DFT results

compound; space group; system; theory; remark; result; experimental value
amorphous As40In9Se51; -; -; r²SCAN+rVV10; a learned potential made the glass; density 4.76 g/cm³; -
AlCrSbO6; P-421m; -; r2SCAN; -; "density 5.50 g/cm³; energy above competing phases 29 meV/atom; cohesive energy 5.20 eV/atom"; -
Sn2Sb2Te5; P-3m1; -; r²SCAN+rVV10; -; "density 6.373 g/cm³; mean distance to the nearest neighbour 3.075 Å; lattice constant a 4.365 Å; lattice constant c 17.67 Å; mean distance from the Sb site to its 6 nearest neighbours 3.102 Å"; -
Be7Sn3Bi2; P-3m1; no spin; r²SCAN+rVV10; -; "density 6.00 g/cm³; cohesive energy 3.38 eV/atom; states at Fermi level 0.293 per eV per atom"; -
amorphous InGaZnO4; -; -; r²SCAN+rVV10; a learned potential made the glass; density 6.09 g/cm³; -
silicon ditelluride; I-42d; -; r²SCAN+rVV10; -; "density 4.73 g/cm³; energy above competing phases 3 meV/atom; cohesive energy 3.35 eV/atom"; SiTe2 (phase not stated): density = 4.39 g/cm³
thulium cobaltite; Pnma; -; r²SCAN+U; 4f levels left out; density 9.22 g/cm³; -
Cd4Ni3O10; P21/c; -; r2SCAN; -; "density 6.95 g/cm³; energy above competing phases 116 meV/atom; cohesive energy 3.74 eV/atom"; -
EuIn30SnAs32; P-43m; -; r²SCAN+rVV10; -; "density 5.57 g/cm³; energy above competing phases 29 meV/atom; cohesive energy 3.22 eV/atom; states at Fermi level 0.06 per eV per atom"; -
CaScHf3N5; R3m; -; r2SCAN; -; "density 9.51 g/cm³; energy above competing phases 6 meV/atom; cohesive energy 6.87 eV/atom; states at Fermi level 0.19 per eV per atom"; -
YBiO; P4/nmm; -; r2SCAN; -; "density 8.03 g/cm³; energy above competing phases 115 meV/atom; cohesive energy 5.42 eV/atom; states at Fermi level 0.13 per eV per atom"; -
amorphous Sb24S76; -; -; r²SCAN+rVV10; -; "density 3.307 g/cm³; mean bond length 2.358 Å"; -
EuTa2S6; P21/c; -; r2SCAN; -; "density 5.68 g/cm³; energy above competing phases -3 meV/atom; cohesive energy 5.39 eV/atom; states at Fermi level 0.53 per eV per atom"; -
amorphous Sn40Zn36In24 oxide; -; -; r²SCAN+rVV10; a learned potential made the glass; density 6.45 g/cm³; -
amorphous 20.1La2O3–35.1GeO2–35.1TiO2–9.7Ta2O5 (mol%); -; -; r²SCAN+rVV10; a learned potential made the glass; density 5.62 g/cm³; -
Mg2Al2S5; P-3m1; -; rev-vdW-DF2; -; "density 2.43 g/cm³; energy above competing phases 33 meV/atom"; -